DFT results

1. SrCaAgF5 [Immm]: DFT (r2SCAN) magnetic moment per formula unit 0.00 μB
2. ZrCe4O10 [R-3m, no. 166]: DFT (r2SCAN) net moment 0.00 μB/formula unit
3. TcLi48O22N [Pm, no. 6]: DFT (r2SCAN) total spin moment 0.00 μB/formula unit
4. beta-Sn3Co: DFT (r2SCAN) magnetic moment 0.00 μB per formula unit
5. NbBi6O12 [R-3, no. 148]: DFT (r2SCAN) total spin moment 0.00 μB/formula unit
6. SnPdF6 [R-3, no. 148]: DFT (r2SCAN) magnetic moment per formula unit 0.00 μB
7. Hg3Cs2Te2O10 [C2/m, no. 12]: DFT (r2SCAN) total magnetic moment per formula unit 0.00 Bohr magnetons
8. RuRhCo2 [P3m1]: revTPSS (remark: another spin order may be lower) total spin moment per formula unit 3.24 μB